{"compound": "W3Ta2C2N3", "space_group": "Amm2", "method": "DFT (r2SCAN)", "cell volume V (Z = 2) [Å³]": 211.6}
{"compound": "BiSc2O", "space_group": "P4/nmm", "method": "DFT (r2SCAN)", "volume of the conventional unit cell (8 atoms) [Å³]": 149.9, "volume per atom [Å³]": 18.74}
{"compound": "Mo4RuNb", "space_group": "Cmmm", "method": "r2SCAN+rVV10+SOC", "volume of the unit cell [Å³]": 186.6, "number of atoms in the cell": 12}
{"compound": "MnSiN2", "space_group": "Pca21", "method": "DFT (r2SCAN)", "unit cell volume [Å³]": 340.2, "number of formula units Z": 8}